We ran r2SCAN+rVV10 on amorphous Ge₀.₄₆Se₀.₃₁S₀.₁₂As₀.₁₁ (remark: a learned potential made the glass) and found that its average BEC of As is -0.48 e, its average BEC of Ge is 2.01 e, its average BEC of S is -2.34 e and its average BEC of Se is -1.94 e.